Calculated properties

orthorhombic AlReSc [Imma, orthorhombic] by r²SCAN -> unit cell volume 205.4 Å³, number of atoms in the cell 12, volume per atom 17.12 Å³
orthorhombic Zn(C₂H₅N₅)(CO₃) [Pna2₁, orthorhombic] by r²SCAN+rVV10 -> cell volume (68 atoms) 802.4 Å³
orthorhombic GeV₃C₃Sn [Amm2, orthorhombic] by r²SCAN -> unit cell volume 234.8 Å³, number of formula units Z 2
hexagonal NbTi₃ [P6₃/mmc, hexagonal] by r²SCAN -> cell volume (Z = 2) 140.3 Å³
hexagonal V₃Pb₄AgO₁₂ [P6₃, hexagonal] by HSE -> volume of the unit cell 665.6 Å³, number of atoms in the cell 40, volume per atom 16.64 Å³
tetragonal AgCaBa [I4mm, tetragonal] by r²SCAN -> unit cell volume (Z = 2) 220.2 Å³
tetragonal CoMnHf₂ [I4mm, tetragonal] by SevenNet-l3i5 (machine-learned potential) -> unit cell volume (Z = 8) 502.0 Å³
defect chalcopyrite CdAl2Te4 [I-4] by r²SCAN+rVV10 -> unit-cell volume 453.5 Å³, number of atoms in the cell 14